DFT results

Q: What does r2SCAN+U give for Ag2FeAlO4 (P-3m1) (at 300 K)?
A: The phonon thermal conductivity in the a direction inside one 100 nm grain is 18 W m⁻¹ K⁻¹, the b-axis κph within one 100 nm crystallite is 18 W m⁻¹ K⁻¹ and the lattice contribution to the thermal conductivity along c within one grain of size 100 nm is 13 W m⁻¹ K⁻¹.

Q: What does r²SCAN give for trigonal Ge3Si2O(PO4)6 (P-31c) (temperature: 600 K)?
A: The phonon thermal conductivity in the a direction inside one 100 nm grain is 1.6 W m⁻¹ K⁻¹, the b-axis κph within one 100 nm crystallite is 1.6 W m⁻¹ K⁻¹ and the lattice contribution to the thermal conductivity along c within one grain of size 100 nm is 1.8 W m⁻¹ K⁻¹.